RuGe in P63/mmc was studied in LAK, where its conventional cell volume equals 77.33 Å³, its number of atoms in the cell equals 4 and its volume per atom equals 19.33 Å³. Within DFT (r2SCAN), Na$_{3}$CuAl$_{4}$O$_{8}$ in P1 is found to have a conventional cell volume (16 atoms) of 189.9 Å³. MgPb$_{2}$SnS$_{4}$ in C2/m was studied in hybrid DFT (HSE06), where its conventional cell volume (Z = 2) equals 382.0 Å³. Ni$_{2}$PbSi in Pbcm was studied in DFT (r2SCAN), where its conventional cell volume equals 244.2 Å³ and its number of formula units Z equals 4. Within DFT (r2SCAN), FeCoAg2 in P4mm is found to have a conventional cell volume of 115.4 Å³, a number of atoms in the cell of 8 and a volume per atom of 14.42 Å³. Within AM05, CsYCdSe$_{3}$ in Cmcm is found to have a conventional cell volume (Z = 4) of 762.0 Å³. Within Stillinger-Weber (force field), Cd$_{3}$S$_{2}$Te in P3m1 is found to have a conventional cell volume (6 atoms) of 165.6 Å³. Within DFT (r2SCAN), HfTi2S3 in P-62c is found to have a conventional cell volume of 188.5 Å³, a number of atoms in the cell of 12 and a volume per atom of 15.71 Å³.